Calculated properties

Q: What does r²SCAN+rVV10 give for Cs2LiAlBi2 (Ibam)?
A: The unit cell volume (Z = 4) is 865.7 Å³.

Q: What does EAM (force field) give for Ag5Cu (P4/mmm)?
A: The unit cell volume (Z = 1) is 98.32 Å³.

Q: What does r²SCAN+D3 give for filled skutterudite CeFe4P12?
A: The volume of the conventional unit cell is 460.0 Å³ and the number of atoms in the cell is 34.

Q: What does r²SCAN give for GaAl3Sb4 (Pm)?
A: The volume of the unit cell (8 atoms) is 235.0 Å³.

Q: What does PBE give for Pb3CdSSe3 (R3m)?
A: The cell volume (hexagonal axes) is 670.7 Å³ and the number of formula units Z is 3.

Q: What does PET-OMAD-S (machine-learned potential) give for Mg3Zr4 (P63/m)?
A: The volume of the conventional unit cell is 306.5 Å³ and the number of formula units Z is 2.

Q: What does r²SCAN+D3(BJ)-ATM give for Rb3Ag2I5 (Immm)?
A: The unit cell volume (20 atoms) is 776.0 Å³ and the volume per atom is 38.80 Å³.

Task: estimate the r²SCAN result for NiF4 (Cmce).
Answer: volume of the unit cell (Z = 4) 226.4 Å³ and volume per atom 11.32 Å³

Q: What does PBEsol give for YCuMo2O8 (P-1)?
A: The cell volume V (Z = 1) is 150.6 Å³.

Task: estimate the r²SCAN result for Ca2CuZn3Ga4 (P-4m2).
Answer: cell volume (10 atoms) 185.0 Å³ and volume per atom 18.50 Å³

Task: estimate the optB88-vdW result for BaCa2LaNi (P4/mmm).
Answer: cell volume (5 atoms) 176.0 Å³ and volume per atom 35.21 Å³

Q: What does r²SCAN give for Sc4NiIr2 (I4/mmm)?
A: The cell volume V (Z = 2) is 251.4 Å³.

Task: estimate the EAM (force field) result for AgCuAl (P3m1).
Answer: cell volume V 46.09 Å³ and number of atoms in the cell 3

Task: estimate the HSE06 result for SrCdSbH (P3m1).
Answer: volume of the unit cell (Z = 1) 96.96 Å³

Q: What does r²SCAN give for RbCdAs (P63/mmc)?
A: The unit cell volume is 193.8 Å³ and the number of formula units Z is 2.

Task: estimate the HSE06 result for ScTi2NbC4 (Imma).
Answer: unit-cell volume 344.6 Å³ and number of atoms in the cell 32